First-principles data

Crystal; Space group; Theory; Remark; Result
YSe2; P-1, No. 2; SevenNet-0+D3(BJ) (machine-learned potential); doubtful: it relaxed to a cell whose proportions differ from the given one's by over 8%; "unit cell volume 155.9 Å³; number of atoms in the cell 6"
PbFeO4B; Pnma, No. 62; r²SCANh; -; "unit cell volume (Z = 4) 352.0 Å³; volume per atom 12.57 Å³"
Al3InAs4; P-43m, No. 215; r²SCAN; -; unit cell volume (8 atoms) 193.0 Å³
Sn2CuIn; P4/mmm; PBEsol; -; "unit cell volume 88.73 Å³; number of atoms in the cell 4"